Computed values

Cu2CdSnS4 (Pmn21), at 300 K / r2SCAN / lattice thermal conductivity within one 100 nm grain (a): 3.0 W/(m K) / lattice thermal conductivity within one 100 nm grain (b): 2.1 W/(m K) / lattice thermal conductivity within one 100 nm grain (c): 2.6 W/(m K)
CaMg3O4 (Pmmm, No. 47), at a temperature of 300 K / r2SCAN / lattice thermal conductivity within one 100 nm grain (a): 9.1 W/(m K) / lattice thermal conductivity within one 100 nm grain (b): 5.9 W/(m K) / lattice thermal conductivity within one 100 nm grain (c): 5.8 W/(m K)
MnTaWO6 (P4_2nm, No. 102), at a temperature of 300 K / r²SCAN+U / lattice thermal conductivity within one 100 nm grain (a): 4.8 W/(m K) / lattice thermal conductivity within one 100 nm grain (b): 4.8 W/(m K) / lattice thermal conductivity within one 100 nm grain (c): 3.5 W/(m K)
O3-NiO2, at a temperature of 300 K / r²SCAN+U+rVV10 / lattice thermal conductivity within one 100 nm grain (a): 140 W/(m K) / lattice thermal conductivity within one 100 nm grain (b): 140 W/(m K) / lattice thermal conductivity within one 100 nm grain (c): 2.3 W/(m K)
K3Cu3P2 (R-3m, No. 166), at a temperature of 300 K / r2SCAN / lattice thermal conductivity within one 100 nm grain (a): 1.1 W/(m K) / lattice thermal conductivity within one 100 nm grain (b): 1.1 W/(m K) / lattice thermal conductivity within one 100 nm grain (c): 0.87 W/(m K)
Sr(VO)2(PO4)2 (Fdd2, No. 43), at a temperature of 300 K / r²SCAN+U / lattice thermal conductivity within one 100 nm grain (a): 2.9 W/(m K) / lattice thermal conductivity within one 100 nm grain (b): 2.4 W/(m K) / lattice thermal conductivity within one 100 nm grain (c): 3.9 W/(m K)
GeSeS (P2_1/c, No. 14), at a temperature of 600 K / r²SCAN+rVV10 / lattice thermal conductivity within one 100 nm grain (a): 0.48 W/(m K) / lattice thermal conductivity within one 100 nm grain (b): 0.99 W/(m K) / lattice thermal conductivity within one 100 nm grain (c): 1.6 W/(m K)
CuAlTeSe (I2_12_12_1, No. 24), at a temperature of 300 K / r2SCAN / lattice thermal conductivity within one 100 nm grain (a): 2.3 W/(m K) / lattice thermal conductivity within one 100 nm grain (b): 2.4 W/(m K) / lattice thermal conductivity within one 100 nm grain (c): 2.1 W/(m K)
Mg2FeF6 (P4_2/mnm, No. 136), at a temperature of 600 K / r²SCAN+U / lattice thermal conductivity within one 100 nm grain (a): 4.2 W/(m K) / lattice thermal conductivity within one 100 nm grain (b): 4.2 W/(m K) / lattice thermal conductivity within one 100 nm grain (c): 4.8 W/(m K)
MgTiSiO5 (Cc, No. 9), at a temperature of 600 K / r2SCAN / lattice thermal conductivity within one 100 nm grain (a): 2.3 W/(m K) / lattice thermal conductivity within one 100 nm grain (b): 2.9 W/(m K) / lattice thermal conductivity within one 100 nm grain (c): 2.5 W/(m K)
PtS2 (P6_3mc, No. 186), at a temperature of 300 K / r²SCAN+rVV10 / lattice thermal conductivity within one 100 nm grain (a): 42 W/(m K) / lattice thermal conductivity within one 100 nm grain (b): 42 W/(m K) / lattice thermal conductivity within one 100 nm grain (c): 1.2 W/(m K)
Sr6ScGa(BO3)6 (R-3), at 600 K / r2SCAN / lattice thermal conductivity within one 100 nm grain (a): 1.3 W/(m K) / lattice thermal conductivity within one 100 nm grain (b): 1.3 W/(m K) / lattice thermal conductivity within one 100 nm grain (c): 1.7 W/(m K)
CrP3O9 (P21/c), at 300 K / r²SCAN+U / lattice thermal conductivity within one 100 nm grain (a): 1.6 W/(m K) / lattice thermal conductivity within one 100 nm grain (b): 1.4 W/(m K) / lattice thermal conductivity within one 100 nm grain (c): 1.9 W/(m K)
BaBe(PO4)F (Cc, No. 9), at a temperature of 600 K / r2SCAN / lattice thermal conductivity within one 100 nm grain (a): 1.1 W/(m K) / lattice thermal conductivity within one 100 nm grain (b): 1.0 W/(m K) / lattice thermal conductivity within one 100 nm grain (c): 1.6 W/(m K)
Lu2ZnO4 (C2/m, No. 12), at a temperature of 300 K / r2SCAN / lattice thermal conductivity within one 100 nm grain (a): 2.4 W/(m K) / lattice thermal conductivity within one 100 nm grain (b): 2.3 W/(m K) / lattice thermal conductivity within one 100 nm grain (c): 2.4 W/(m K)
Na2BeGeO4 (P21/c), at 600 K / r2SCAN / lattice thermal conductivity within one 100 nm grain (a): 2.2 W/(m K) / lattice thermal conductivity within one 100 nm grain (b): 1.9 W/(m K) / lattice thermal conductivity within one 100 nm grain (c): 1.7 W/(m K)
Na2CoCl4 (Pnma, No. 62), at a temperature of 300 K / r²SCAN+U / lattice thermal conductivity within one 100 nm grain (a): 0.64 W/(m K) / lattice thermal conductivity within one 100 nm grain (b): 0.88 W/(m K) / lattice thermal conductivity within one 100 nm grain (c): 1.1 W/(m K)
Ca2MnWO6 (R3, No. 146), at a temperature of 600 K / r²SCAN+U / lattice thermal conductivity within one 100 nm grain (a): 2.1 W/(m K) / lattice thermal conductivity within one 100 nm grain (b): 2.1 W/(m K) / lattice thermal conductivity within one 100 nm grain (c): 1.6 W/(m K)
In2VTe4 (P-3m1, No. 164), at a temperature of 300 K / r²SCAN+rVV10 / lattice thermal conductivity within one 100 nm grain (a): 4.5 W/(m K) / lattice thermal conductivity within one 100 nm grain (b): 4.5 W/(m K) / lattice thermal conductivity within one 100 nm grain (c): 0.57 W/(m K)
Y3MnGaS7 (P6_3, No. 173), at a temperature of 600 K / r2SCAN / lattice thermal conductivity within one 100 nm grain (a): 0.81 W/(m K) / lattice thermal conductivity within one 100 nm grain (b): 0.81 W/(m K) / lattice thermal conductivity within one 100 nm grain (c): 1.2 W/(m K)
Ba3CaMo2O9 (C2, No. 5), at a temperature of 600 K / r²SCAN+U / lattice thermal conductivity within one 100 nm grain (a): 1.4 W/(m K) / lattice thermal conductivity within one 100 nm grain (b): 1.6 W/(m K) / lattice thermal conductivity within one 100 nm grain (c): 1.4 W/(m K)
monoclinic La2Ti2O7, at a temperature of 300 K / r2SCAN / lattice thermal conductivity within one 100 nm grain (a): 2.3 W/(m K) / lattice thermal conductivity within one 100 nm grain (b): 1.7 W/(m K) / lattice thermal conductivity within one 100 nm grain (c): 0.99 W/(m K)
RuSbS (P21/c), at 600 K / r2SCAN / lattice thermal conductivity within one 100 nm grain (a): 5.9 W/(m K) / lattice thermal conductivity within one 100 nm grain (b): 5.5 W/(m K) / lattice thermal conductivity within one 100 nm grain (c): 5.7 W/(m K)
SrBiO3 (R3, No. 146), at a temperature of 300 K / r2SCAN / lattice thermal conductivity within one 100 nm grain (a): 2.0 W/(m K) / lattice thermal conductivity within one 100 nm grain (b): 2.0 W/(m K) / lattice thermal conductivity within one 100 nm grain (c): 1.5 W/(m K)
Ba3YIrO6 (R-3c), at 300 K / r2SCAN / lattice thermal conductivity within one 100 nm grain (a): 3.0 W/(m K) / lattice thermal conductivity within one 100 nm grain (b): 3.0 W/(m K) / lattice thermal conductivity within one 100 nm grain (c): 6.1 W/(m K)
Ca2NCl (R-3m, No. 166), at a temperature of 600 K / r2SCAN / lattice thermal conductivity within one 100 nm grain (a): 3.7 W/(m K) / lattice thermal conductivity within one 100 nm grain (b): 3.7 W/(m K) / lattice thermal conductivity within one 100 nm grain (c): 1.7 W/(m K)
Cu2HgSnTe2S2 (Fmm2), at 300 K / r²SCAN+rVV10 / lattice thermal conductivity within one 100 nm grain (a): 0.89 W/(m K) / lattice thermal conductivity within one 100 nm grain (b): 0.88 W/(m K) / lattice thermal conductivity within one 100 nm grain (c): 0.50 W/(m K)
ordered CuIn0.5Ga0.5O2 (P-3m1, No. 164), at a temperature of 300 K / r2SCAN / lattice thermal conductivity within one 100 nm grain (a): 6.2 W/(m K) / lattice thermal conductivity within one 100 nm grain (b): 6.2 W/(m K) / lattice thermal conductivity within one 100 nm grain (c): 11 W/(m K)
CaAl2As2O7 (R32), at 300 K / r2SCAN / lattice thermal conductivity within one 100 nm grain (a): 4.7 W/(m K) / lattice thermal conductivity within one 100 nm grain (b): 4.7 W/(m K) / lattice thermal conductivity within one 100 nm grain (c): 3.4 W/(m K)